Calculations on SrC4O4·3H2O [P-1] with r2SCAN+rVV10 yield a computed band gap Eg of 2.90 eV.